DFT results

crystal; space group; theory; result
B3 AlAs; -; PET-OMat-S+D3(BJ) (machine-learned potential); "unit cell volume 182.3 Å³; number of formula units Z 4"
hexagonal TaPdSi; P-62m, hexagonal; PBEsol; unit cell volume (9 atoms) 133.1 Å³
trigonal Eu2PO3N; P-3m1, trigonal; r²SCAN+rVV10; "unit cell volume 199.1 Å³; number of formula units Z 2; volume per atom 14.22 Å³"
WMoC; P-3m1; PET-MAD-S 1.6 (machine-learned potential); "unit cell volume 74.89 Å³; number of atoms in the cell 6"
Mg2Cd2ZnS3Se2; Cm; r²SCAN; "unit cell volume 486.8 Å³; number of formula units Z 2; volume per atom 24.34 Å³"
monoclinic Na2LaBiSe4; P2/m, monoclinic; PBEsol; "unit cell volume (Z = 1) 216.4 Å³; volume per atom 27.05 Å³"
rutile TaO2; P42/mnm, tetragonal; PBEsol; "unit cell volume 69.87 Å³; number of formula units Z 2"
tetragonal LaOBr; P4/nmm, tetragonal; optB86b-vdW; "unit cell volume 126.7 Å³; number of formula units Z 2"